Computed values

Ga₂O₃(100) [C2/m] with a CsN₃(112) [I4/mcm] overlayer was studied in r2SCAN+rVV10, where its work of separation (WoS) equals 0.688 J m-2, its shortest interatomic distance across the interface equals 2.14 Å and its interface dipole barrier equals -1.98 eV.